When C14 Laves phase BaNa2 (P6_3/mmc) is calculated with r2SCAN meta-GGA, the energy above the convex hull is 0.0 meV per atom, the cohesive energy per atom is 1.42 eV per atom, the density of states at the Fermi energy is 0.70 per eV per atom, the γ_band is 4.92 mJ/(mol K²) and the density is 2.15 g/cc. We ran r2SCAN meta-GGA on RhRuZr2 (P4/mmm) and found that its energy above the convex hull is 48 meV per atom, its cohesive energy per atom is 6.53 eV per atom, its density of states at the Fermi energy is 0.77 per eV per atom, its γ_band is 7.24 mJ/(mol K²) and its density is 9.18 g/cc. When LiUO2(PO4)·4H2O (P4/n) is calculated with r²SCAN+rVV10, the heat capacity at constant volume (50 K) is 55 J/(mol K), the heat capacity at constant volume (100 K) is 128 J/(mol K), the heat capacity at constant volume (200 K) is 225 J/(mol K), the heat capacity at constant volume (298 K) is 290 J/(mol K), the heat capacity at constant volume (600 K) is 386 J/(mol K) and the heat capacity at constant volume (1000 K) is 437 J/(mol K). We ran r²SCAN+rVV10 on amorphous silicon magnesium oxynitride (Mg/(Si+Mg) = 0.15, N/(N+O) = 0.5) (remark: a learned potential made the glass) and found that its vibrational entropy at 300 K is 1.46 k_B per atom and its vibrational zero-point energy is 104 meV per atom. When Sr3Ag3Al (C2/m) is calculated with r2SCAN meta-GGA, the energy above the convex hull is 24 meV per atom, the cohesive energy per atom is 2.78 eV per atom, the density of states at the Fermi energy is 0.63 per eV per atom, the γ_band is 10.36 mJ/(mol K²) and the density is 5.00 g/cc. When trimagnesium diarsenide (Mg3As2) (Ia-3) is calculated with r2SCAN meta-GGA, the heat capacity at constant volume (50 K) is 27.0 J/(mol K), the heat capacity at constant volume (100 K) is 68.0 J/(mol K), the heat capacity at constant volume (200 K) is 104.0 J/(mol K), the heat capacity at constant volume (298 K) is 114.5 J/(mol K), the heat capacity at constant volume (600 K) is 122.0 J/(mol K) and the heat capacity at constant volume (1000 K) is 124.0 J/(mol K). When PdOsAs (F-43m) is calculated with PBEsol+DMFT, the Sommerfeld coefficient is 3.039 mJ/(mol K²). When Mg2CuSe3 (P6_3/mcm) is calculated with r2SCAN meta-GGA, the energy above the convex hull is 112 meV per atom, the cohesive energy per atom is 3.42 eV per atom, the density of states at the Fermi energy is 0.39 per eV per atom, the γ_band is 5.58 mJ/(mol K²) and the density is 4.55 g/cc. We ran PBEsol+DMFT on TiW2NbO8 (Imm2) and found that its Sommerfeld coefficient is 17.77 mJ/(mol K²). When Y2MnO8As (I-4m2) is calculated with r²SCAN+U, the entropy of lattice vibrations at 50 K is 12 J/(mol K), the entropy of lattice vibrations at 100 K is 54 J/(mol K), the entropy of lattice vibrations at 200 K is 150 J/(mol K), the entropy of lattice vibrations at 298 K is 230 J/(mol K), the entropy of lattice vibrations at 600 K is 406 J/(mol K) and the entropy of lattice vibrations at 1000 K is 548 J/(mol K). When scandium monoselenide (ScSe) (P6_3/mmc) is calculated with r2SCAN meta-GGA, the energy above the convex hull is 26 meV per atom, the cohesive energy per atom is 5.09 eV per atom, the density of states at the Fermi energy is 0.58 per eV per atom, the γ_band is 2.76 mJ/(mol K²) and the density is 4.98 g/cc. We ran r2SCAN meta-GGA on Na2Ti2Bi2O (I4/mmm) and found that its energy above the convex hull is 0.0 meV per atom, its cohesive energy per atom is 3.81 eV per atom, its density of states at the Fermi energy is 0.25 per eV per atom, its γ_band is 4.13 mJ/(mol K²), its density is 6.40 g/cc and its formation energy with SOC is -1.098 eV per atom. When half-Heusler SnPtHf (element: Pt) is calculated with r²SCAN+rVV10, harmonic, at constant volume, the constant-volume heat capacity at 298 K (r2SCAN, harmonic approximation) is 72.0 J/(mol K). When Ta4MnSe8 (P6_3/mmc) is calculated with r2SCAN meta-GGA, the energy above the convex hull is 0.0 meV per atom, the cohesive energy per atom is 5.22 eV per atom, the density of states at the Fermi energy is 0.24 per eV per atom, the γ_band is 7.3 mJ/(mol K²), the density is 8.47 g/cc and the formation energy with SOC is -0.962 eV per atom. When Sc2Fe2CoAl (C2/m) (-1% biaxial strain in the (100) plane) is calculated with PBEsol+DMFT, the Sommerfeld coefficient is 66.78 mJ/(mol K²). When HfFeGa5 (P4/mmm) (-1.2% uniaxial strain along [100]) is calculated with PBEsol+DMFT, the Sommerfeld coefficient is 7.147 mJ/(mol K²). We ran PBEsol+DMFT on MoTe2F (R-3m) and found that its Sommerfeld coefficient is 6.292 mJ/(mol K²). We ran r2SCAN meta-GGA on AgPdY (Cmcm) and found that its energy above the convex hull is 0.0 meV per atom, its cohesive energy per atom is 4.34 eV per atom, its density of states at the Fermi energy is 0.49 per eV per atom, its γ_band is 3.45 mJ/(mol K²) and its density is 8.22 g/cc. We ran PBEsol+DMFT on Cr3P4 (Immm) and found that its Sommerfeld coefficient is 11.193 mJ/(mol K²). When In8ZnLa2 (P4/mmm) is calculated with r2SCAN meta-GGA, the energy above the convex hull is 28 meV per atom, the cohesive energy per atom is 3.01 eV per atom, the density of states at the Fermi energy is 0.42 per eV per atom, the γ_band is 10.9 mJ/(mol K²) and the density is 7.28 g/cc. We ran r2SCAN meta-GGA on AuTa5S (F-43m) and found that its heat capacity at constant volume (50 K) is 59.5 J/(mol K), its heat capacity at constant volume (100 K) is 118.3 J/(mol K), its heat capacity at constant volume (200 K) is 155.4 J/(mol K), its heat capacity at constant volume (298 K) is 165.2 J/(mol K), its heat capacity at constant volume (600 K) is 172.2 J/(mol K) and its heat capacity at constant volume (1000 K) is 173.6 J/(mol K). When Pd2Co3Ge3 (P3m1) is calculated with PBEsol+DMFT, the Sommerfeld coefficient is 36.152 mJ/(mol K²). When Pd2CoFeP2 (P-4m2) is calculated with PBEsol+DMFT, the Sommerfeld coefficient is 10.278 mJ/(mol K²). When Au9In4(s) is calculated with r2SCAN meta-GGA, the ΔV/V on formation from the elements is -6.54 %, the heat of formation (ΔH_form) is -188.4 kJ/mol and the formation energy relative to competing phases is 29.0 kJ/mol.